* Cs2PtF6 [P-3m1]: DFT (PBEsol) cell volume 165.6 Å³, number of atoms in the cell 9
* Mg2Zn2SeTe3 [No. 8]: AM05 cell volume 479.5 Å³, number of atoms in the cell 16
* niobium disilicide [No. 63]: PET-OMAD-S (machine-learned potential) cell volume (12 atoms) 175.6 Å³
* MgTi2Au3 [No. 123]: hybrid DFT (HSE06) cell volume 103.2 Å³, number of formula units Z 1
* K2Na2SiCN4 [Cm]: DFT (PBEsol) cell volume 350.0 Å³, number of formula units Z 2
* LaYV2O8 [No. 82]: DFT (PBEsol) cell volume (Z = 2) 297.5 Å³, volume per atom 12.39 Å³
* Cr3Sn [Pm-3n]: DFT (PBEsol) cell volume (Z = 2) 105.9 Å³
* Sr2AgZn [No. 6]: hybrid DFT (HSE06) cell volume (Z = 1) 131.9 Å³